Simulation summary

We ran r2SCAN meta-GGA on BaSnSi2O6 (Cmcm) (at 600 K) and found that its size of cubic forces relative to harmonic forces in per cent for classical thermal motion is 19, its 4ph percentage of the scattering rate of heat-carrying modes is 19 and its coherences' conductivity κ_C as a percentage of total lattice thermal conductivity is 27. We ran r2SCAN meta-GGA on PRhTa (P-62m, hexagonal) and found that its lightness (L*) is 77, its a* coordinate in CIELAB color space is -1, its colour coordinate b* is 7 and its chroma (C*_ab) is 7.